Calculated properties

Compound, Space group, Method, Hull distance [meV/atom], E_coh per atom [eV/atom], N(E_F) [per eV per atom], Unrenormalized Sommerfeld coefficient γ_0 [mJ/(mol K²)], Calculated density [g/cm3]
ZrSiAs, Pnma, r²SCAN, 91, 5.21, 0.45, 3.21, 5.92